1. Nb2SrO5 (Cmmm): PET-MAD, harmonic, on a structure that the potential relaxed and DFT didn't ratio of the lowest phonon gap's upper edge to its lower (1 if there is no gap) by a learned potential 1, zero-point energy by a learned potential 57.4 meV per atom, vibrational entropy at 298 K by a learned potential 180.8 J/(mol K)
2. Cr2PbBaO5 (P2): PET-OMat, harmonic, on a structure that the potential relaxed and DFT didn't ratio of the lowest phonon gap's upper edge to its lower (1 if there is no gap) by a learned potential 1, zero-point energy by a learned potential 58.5 meV per atom, vibrational entropy at 298 K by a learned potential 204.3 J/(mol K)
3. AgIr2Cr (P4/mmm): PET-OMat, harmonic, on a structure that the potential relaxed and DFT didn't ratio of the lowest phonon gap's upper edge to its lower (1 if there is no gap) by a learned potential 1, zero-point energy by a learned potential 26.6 meV per atom, vibrational entropy at 298 K by a learned potential 145.6 J/(mol K)
4. CuY2Ge3 (P6/mmm): a learned potential, harmonic, on a structure that the potential relaxed and DFT didn't ratio of the lowest phonon gap's upper edge to its lower (1 if there is no gap) by a learned potential 1, zero-point energy by a learned potential 29.3 meV per atom, vibrational entropy at 298 K by a learned potential 211.8 J/(mol K)
5. Li4Zn3S5 (P-4m2): a learned potential, harmonic, on a structure that the potential relaxed and DFT didn't ratio of the lowest phonon gap's upper edge to its lower (1 if there is no gap) by a learned potential 1, zero-point energy by a learned potential 49.5 meV per atom, vibrational entropy at 298 K by a learned potential 288 J/(mol K)
6. CoGe7 (P-3m1): PET-MAD, harmonic, on a structure that the potential relaxed and DFT didn't ratio of the lowest phonon gap's upper edge to its lower (1 if there is no gap) by a learned potential 1, zero-point energy by a learned potential 32.7 meV per atom, vibrational entropy at 298 K by a learned potential 264.0 J/(mol K)
7. ordered Hg0.4Zn0.6O (Pc): PET-MAD, harmonic, on a structure that the potential relaxed and DFT didn't ratio of the lowest phonon gap's upper edge to its lower (1 if there is no gap) by a learned potential 1, zero-point energy by a learned potential 52.2 meV per atom, vibrational entropy at 298 K by a learned potential 53.8 J/(mol K)
8. GaSi3 (P-3): PET-MAD, harmonic, on a structure that the potential relaxed and DFT didn't ratio of the lowest phonon gap's upper edge to its lower (1 if there is no gap) by a learned potential 1, zero-point energy by a learned potential 52.0 meV per atom, vibrational entropy at 298 K by a learned potential 100.4 J/(mol K)
9. CuMnInSe3 (P-4): a learned potential, harmonic, on a structure that the potential relaxed and DFT didn't ratio of the lowest phonon gap's upper edge to its lower (1 if there is no gap) by a learned potential 1.06, zero-point energy by a learned potential 27.0 meV per atom, vibrational entropy at 298 K by a learned potential 231.6 J/(mol K)
10. Co2Nb2BaAs4 (Pmna): PET-OMat, harmonic, on a structure that the potential relaxed and DFT didn't ratio of the lowest phonon gap's upper edge to its lower (1 if there is no gap) by a learned potential 1, zero-point energy by a learned potential 29.4 meV per atom, vibrational entropy at 298 K by a learned potential 322.2 J/(mol K)
11. In2Li3Se4F (Cm): PET-MAD, harmonic, on a structure that the potential relaxed and DFT didn't ratio of the lowest phonon gap's upper edge to its lower (1 if there is no gap) by a learned potential 1, zero-point energy by a learned potential 38.3 meV per atom, vibrational entropy at 298 K by a learned potential 323 J/(mol K)
12. RhSc2O5 (Pmn21): PET-OMat, harmonic, on a structure that the potential relaxed and DFT didn't ratio of the lowest phonon gap's upper edge to its lower (1 if there is no gap) by a learned potential 1, zero-point energy by a learned potential 69.3 meV per atom, vibrational entropy at 298 K by a learned potential 133.6 J/(mol K)